Computed values

Task: estimate the HSE06 hybrid DFT result for Fe4Ir (I4/m).
Answer: average volume per atom 13.0 Å³ per atom

Q: What does r2SCAN+rVV10 give for rock-salt yttrium bismuthide?
A: The average volume per atom is 31.1 Å³ per atom.

Task: estimate the r2SCAN meta-GGA result for Ca1 Cl1 I3 Rb2 (Immm).
Answer: average volume per atom 43.9 Å³ per atom

Task: estimate the r2SCAN meta-GGA result for N2 S1 Sb1 Zr4 (P-6m2).
Answer: average volume per atom 16.2 Å³ per atom

Task: estimate the SevenNet-0 (machine-learned potential) result for La2 Se1 (Cmc21).
Answer: average volume per atom 33.4 Å³ per atom

Q: What does BEEF-vdW give for GaAlPAs (P3m1)?
A: The average volume per atom is 22.4 Å³ per atom.

Q: What does r2SCAN meta-GGA give for In2 La1 Sr3 (Pmc21)?
A: The average volume per atom is 37.3 Å³ per atom.

Task: estimate the r2SCAN meta-GGA result for Ge4 La3 Rh4 (Immm).
Answer: average volume per atom 20.5 Å³ per atom